WFeRu6 (No. 123) | PBEsol+DMFT (remark: not the ground state) | γ_el: 38.808 mJ/(mol K²)
Pd3Tl2SeS (No. 160) | PBEsol+DMFT | γ_el: 8.302 mJ/(mol K²)